Calculated properties

PBEsol gives monoclinic Cl4InK2Tl (P2/m) (remark: without LO-TO splitting) a highest Γ-point phonon frequency of 151 cm⁻¹.
LDA gives PbCd2S2Se (Cmc21) a hole conductivity effective mass (directional harmonic mean) of 1.029 m_e.
HSE06+D3(BJ) gives monoclinic In2SSe5Y2 (Cm) (uniaxial strain ε = -1.5% along [001]) a calculated lowest direct band-gap energy E_dir of 1.355 eV, a strain energy of 1.115 meV/atom and a σ (uniaxial, tension positive) of -0.869 GPa.
r2SCAN+rVV10 gives monoclinic Cl6Cs3Pd (P21/c) an E above hull of 82 meV/atom, an atomization energy per atom of 3.14 eV/atom and a mass density of 3.51 g/cc.